DFT results

crystal; space group; method; remark; total spin moment [μB per formula unit]
tetragonal Pb8Te; I4/mmm, no. 139; r2SCAN; -; 0.00
monoclinic CdSnSbAs; Cc, no. 9; r2SCAN; -; 0.00
tetragonal Rh5CoAl4; P4/mmm, no. 123; vdW-DF; -; 2.81
TaW2ReSe8; Pmm2; PBE; -; 0.00
tetragonal BaFeSi4O10; P4/ncc, no. 130; r²SCAN+U; -; 4.0
orthorhombic Cr4Cu2CN; Pmm2, no. 25; PBEsol; -; 0.10
monoclinic Ba2BiO3I; C2/m, no. 12; r²SCAN+rVV10; -; 0.00
tetragonal MgMnFeF6; P-421m, no. 113; r²SCAN+U; -; 0.00
triclinic Li4Mn3OF11; P1, no. 1; r²SCAN+U; -; 0.00
CrIr3; Pm-3m; r2SCAN; -; 1.32
monoclinic Sn2SeS; P21/m, no. 11; rev-vdW-DF2; -; 0.00
rhombohedral Sc4TeS2; R-3m, no. 166; r2SCAN; the magnetic order is undecided; 0.23
rhombohedral Zr8PoO8Se7; R3, no. 146; r²SCANh; -; 0.00
SrCu2ZnO4; I4mm; HSE06; -; 0.00
Hg8VMo7O32; P2; r2SCAN; the magnetic order is undecided; 1.00
tetragonal MgHfBi; I4/mmm, no. 139; r2SCAN; -; 0.00